Simulation summary

| Formula | Space group | System | observed | Functional | Remark | Result |
|---|---|---|---|---|---|---|
| non-crystalline (Al₂O₃)₀.₄₂₆(SiO₂)₀.₃₆₈(TiO₂)₀.₁₆₂(La₂O₃)₀.₀₄₄ | - | - | - | r2SCAN+rVV10 | a learned potential made the glass | mass density 3.27 g/cm³ |
| Tb3AuO6 | P-1 | - | - | r2SCANh | - | ρ 9.38 g/cm³; ΔE vs. competing phases -19 meV per atom |
| hexagonal VNiGa | P6₃/mmc | - | - | PBEsol | - | ρ 8.03 g/cm³; ΔE vs. competing phases 28 meV per atom; Fermi-level density of states 0.79 per eV per atom |
| monoclinic Mg₃AgSb₃ | Cm | - | - | r2SCAN+rVV10 | - | ρ 5.17 g/cm³; ΔE vs. competing phases 25 meV per atom; E_coh 2.76 eV atom⁻¹; Fermi-level density of states 0.08 per eV per atom |
| Sr13Bi6O4 | Cm | - | - | r2SCAN | - | ρ 5.75 g/cm³; E_coh 3.88 eV atom⁻¹ |
| monoclinic Zr₂₀Sb₁₂N₃Te | C2/m | spin polarization neglected | - | r2SCAN | - | ρ 7.69 g/cm³; E_coh 5.47 eV atom⁻¹; Fermi-level density of states 0.497 per eV per atom |
| tetragonal Sc₂MgFe | P4/mmm | - | - | r2SCAN | - | ρ 3.51 g/cm³ |
| monoclinic KCN | C2/m | - | KCN (NaCl structure, Fm-3m): density 1.548 g/cm³ | r2SCAN | - | ρ 1.67 g/cm³; ΔE vs. competing phases 175 meV per atom; E_coh 4.74 eV atom⁻¹ |
| monoclinic Sc₄O₄SeS₂ | Pc | - | - | r2SCAN | - | ρ 4.00 g/cm³; ΔE vs. competing phases 81 meV per atom; E_coh 6.22 eV atom⁻¹ |
| orthorhombic PtInSi₂ | Cmce | - | - | r2SCAN | - | ρ 8.25 g/cm³; ΔE vs. competing phases 104 meV per atom; E_coh 4.65 eV atom⁻¹; Fermi-level density of states 0.32 per eV per atom |
| monoclinic K₄Ag₄BrF₁₅ | Cm | - | - | r2SCAN | - | ρ 3.79 g/cm³; ΔE vs. competing phases 40 meV per atom; E_coh 3.05 eV atom⁻¹ |
| non-crystalline As₂₈Sb₂₃Te₂₄Se₂₅ | - | - | - | r2SCAN+rVV10 | a learned potential made the glass | mass density 5.275 g/cm³; Young's modulus 18.888 GPa; average coordination number 2.593; bond length averaged over all bonds 2.651 Å; energy of formation from the elements -0.015 eV atom⁻¹ |